First-principles data

vacancy-ordered double perovskite Cs2PdBr6 (Fm-3m) by r²SCAN -> E_form -1.19 eV per atom
NiBO3 (R-3) by PBE -> density 4.59 g/cc, signed distance to the hull of all other phases (positive above) 81 meV atom⁻¹, cohesive energy Ec 5.57 eV per atom
RbIn4Br5 (P4/mmm) by r²SCAN -> calculated lowest direct bandgap 1.87 eV
LiNbB4 (C2/m) by r²SCAN -> average volume per atom 9.0 Å³ per atom
Nb2ReIr (Fm-3m) by r²SCAN -> incompressibility 269 GPa
WVO4 (Cmmm), (010) surface, 10.3 Å thick film by PBE -> net magnetic moment μ 0.37 Bohr magnetons per atom
rock-salt NaBr (Fm-3m) by r²SCAN -> electron effective mass m* 0.32 m₀
BaLaAgTe3 (Cmcm) by r²SCAN -> E_form -1.57 eV per atom
NaCa2AlSi2 (Ibam) by r²SCAN+rVV10 -> net magnetic moment μ 0.00 Bohr magnetons per atom
AlB2-type YB2 (P6/mmm), biaxial ε∥ = -0.75%, (10-10) plane by PBE -> DOS within ~0.2 eV of EF 0.318 states/eV per atom, mean magnitude of the group velocity on the Fermi surface 6.036 10⁵ m/s
Sc4AgRh3 (Im-3m) by PET-OMAD-S (machine-learned potential) -> average volume per atom 16.8 Å³ per atom
RbY(TeO3)2 (Pnma) by r²SCAN (remark: without LO-TO splitting) -> ω_max(Γ) 810 cm^-1
LaBi2O4I (P4/mmm) by r²SCAN+rVV10 -> E_form -2.11 eV per atom
BaSrZr2O6 (Cmcm), +1.6% biaxial strain in the (001) plane, other dimensions held by r²SCAN -> strain energy Es 8.035 meV atom⁻¹, average in-plane normal stress (+ tensile, − compressive) 5.741 GPa
CrFeB2 (I41md) by r²SCAN -> largest site-resolved magnetic moment 1.89 Bohr magnetons, μ0M 0.00 T, absolute value of the spin polarization at EF 0.0 %, ferromagnetic stabilization energy relative to the lowest competing magnetic order -8 meV per magnetic atom
TiN, +2% strain along [111], no Poisson relaxation by GFN1-xTB (tight binding) -> strain energy Es 4.792 meV atom⁻¹, σ (uniaxial, tension positive) 7.042 GPa